Crystal; Symmetry; Method; Remark; Magnetic moment [μB/formula unit]
TiAl5TaFe2; Cm; GGA-PBEsol; another spin order may be lower; 1.12
O'3-NaNiO2; C2/m; r²SCAN; the magnetic order is undecided; 1.0